Computed values

| Crystal | Symmetry | Case | Theory | Remark | Result |
|---|---|---|---|---|---|
| V4CrGa4 | I4/mmm | - | r2SCAN meta-GGA | - | logarithmic derivative of the magnetic moment with respect to volume 3.89; bulk modulus 132 GPa |
| Zr2Ni2InSb | I-42d | holes | r²SCAN with spin–orbit coupling | The undoped crystal's own electrons and holes change the coefficient by 10 μV/K or more up to 10¹⁹ per cm³ at 600 K and up to 10²⁰ at 900 K, and the second set's often at heavier doping and lower temperature too. Those values, of which some even have their sign reversed, hang on the gap, and on giving electrons and holes the same relaxation time. HSE06 gives these bands a gap of 0.58 eV | 300 K Seebeck coefficient when doped to 1e+18 carriers per cubic centimeter 698 μV/K; 300 K Seebeck coefficient when doped to 1e+19 carriers per cubic centimeter 499 μV/K; 300 K Seebeck coefficient when doped to 1e+20 carriers per cubic centimeter 302 μV/K; 300 K Seebeck coefficient when doped to 1e+21 carriers per cubic centimeter 119 μV/K |
| (100)-oriented Sn4TeSe3 surface | Pm | Sn termination above TeSe | r²SCAN+rVV10 | - | workfunction 3.99 eV |
| CaIrFeGe2 | F222 | - | HSE06 hybrid DFT | - | mean atomic volume 17.8 Å³/atom |
| Zr4NbNi4P4 | I4/m | - | r2SCAN meta-GGA | - | zirconium 4d density of states at the Fermi energy per eV per zirconium atom 0.81; niobium 4d density of states at the Fermi energy per eV per niobium atom 0.62; nickel 3d density of states at the Fermi energy per eV per nickel atom 0.83; phosphorus 3p density of states at the Fermi energy per eV per phosphorus atom 0.20 |
| Hg3TeSe2 | Cc | - | r²SCAN+rVV10 | - | bulk modulus B0 49 GPa |
| largely disordered Ti3Ni on amorphous ZrO2 with 4.5 O/nm² between them | - | - | r²SCAN with HSE06 band edges | a learned potential made the glass; doubtful | Schottky barrier height for holes 4.272 eV |
| SrRhSn | P4/nmm | +3% strain applied along the [110] axis | MACE-MPA-0 (machine-learned potential) | - | energy difference ΔE with respect to the unstrained lattice 3.544 meV per atom; axial stress under uniaxial loading (tensile positive) 1.381 GPa |
| CaLaZn | I4mm | - | HSE06 hybrid DFT | - | elastic constant C13 19.34 GPa; elastic constant C33 46.51 GPa; elastic constant C44 21.52 GPa; VRH Poisson's ratio 0.213; vL (polycrystal) 3.576 km/s; shear sound speed (polycrystalline) 2.160 km/s |
| Sr9Pb3Ir8O36 | R32 | - | HSE06 hybrid DFT | - | calculated VBM–CBM gap 1.75 eV |
| Cu8Zn | I4/mmm | - | r2SCAN meta-GGA | - | Fermi-level density of states 0.28 per eV per atom |
| YRhPt | Imma | - | r2SCAN meta-GGA | - | worst-axis ρ0λ 13.7 ×10⁻¹⁶ Ω m² |
| SnGeO4 | I-4m2 | at 5 GPa | HSE06 hybrid DFT | - | calculated VBM–CBM gap 3.42 eV |
| Mg11HgAs8 | C2 | - | r²SCANh | - | net magnetic moment μ 0.00 Bohr magnetons per atom |
| Ba8Sn2Bi | C2/m | - | r2SCAN meta-GGA | - | logarithmic derivative of the magnetic moment with respect to volume 0.43; bulk modulus 15.9 GPa |
| CuCoV4O12 | P1 | - | r²SCAN+U | - | bulk modulus B0 69 GPa |